We ran r²SCAN+rVV10 on Cs2NbI5Br (I4mm) and found that its maximum integrated spin magnetization within an atomic sphere is 0.68 Bohr magnetons.

We ran r²SCAN on YZrCo₈B₂ (Cmmm, no. 65) and found that its maximum integrated spin magnetization within an atomic sphere is 1.93 Bohr magnetons.